DFT results

According to HSE06, orthorhombic BaHgS2 (Pmc2_1) has a formation enthalpy of -1.33 eV atom⁻¹.
According to r²SCAN, orthorhombic CaFeOSe (Pnma) has a formation enthalpy of -1.83 eV atom⁻¹.
At the r2SCAN+U level, monoclinic Li2NiRhO4 (P2/m) shows a formation enthalpy of -1.55 eV atom⁻¹.
At the HSE06 level, monoclinic LaAlSe2 (Cm) (remark: doubtful: it includes the strain energy of another functional's geometry) shows a formation enthalpy of -1.56 eV atom⁻¹.
At the r2SCANh level, triclinic LaBi3Ni4O12 (P1) shows a formation enthalpy of -1.52 eV atom⁻¹.
At the r²SCAN level, LiAc2SbS6 (P21/c) shows a formation enthalpy of -1.59 eV atom⁻¹.
At the LDA level, orthorhombic Pb3SnS4 (Pmm2) (remark: doubtful: it includes the strain energy of another functional's geometry) shows a formation enthalpy of -0.56 eV atom⁻¹.
According to HSE06, orthorhombic Hf5ZrMnCd5 (Imm2) (remark: doubtful: it includes the strain energy of another functional's geometry) has a formation enthalpy of 0.13 eV atom⁻¹.
At the revTPSS level, NaAlSiO4 (C2) (remark: doubtful: it includes the strain energy of another functional's geometry) shows a formation enthalpy of -2.72 eV atom⁻¹. In the lab, NaAlSiO4 (nepheline, P63) shows a formation enthalpy of -2090.4 kJ/mol (298 K).
At the HSE06 level, hexagonal KCuSe (P6_3/mmc) shows a formation enthalpy of -0.84 eV atom⁻¹.
According to PBEsol+D3(BJ), trigonal SrAlSnH (P3m1) has a formation enthalpy of -0.53 eV atom⁻¹.
At the LDA level, tetragonal PtNi2Al3 (P4/mmm) shows a formation enthalpy of -0.79 eV atom⁻¹.
According to r²SCAN, monoclinic Sc6AuIn3 (P2_1/m) has a formation enthalpy of -0.52 eV atom⁻¹.
At the r²SCAN level, orthorhombic Y6CoNi (Pmc2_1) shows a formation enthalpy of -0.12 eV atom⁻¹.
According to r2SCAN+rVV10, orthorhombic WAlSe4 (Cmmm) has a formation enthalpy of -0.37 eV atom⁻¹.
At the r²SCAN level, monoclinic LiPdF5 (C2/c) shows a formation enthalpy of -1.92 eV atom⁻¹.